Computed values

| crystal | space group | method | remark | net magnetization [μ_B/atom] |
|---|---|---|---|---|
| Co5In | Cmmm | r²SCAN | - | 1.6 |
| K16Sr2Mg9NF35 | Imm2 | r2SCAN+rVV10 | - | 0.0 |
| GeO32TiW7Y7 | P1 | r2SCAN+U | the magnetic order is undecided | 0.0 |
| TiBr2Cl | P1 | HSE06+D3(BJ) | - | 0.2 |
| nickel gallium sulfide | C2/m | HSE | - | 0.0 |
| InLaS2 | R-3m | HSE | - | 0.0 |
| As2CsDy2Ge4Ru6 | I4/mmm | r²SCAN | 4f moments left out | 0.0 |
| Na2S6U2Zr | C2/m | r²SCAN | - | 0.5 |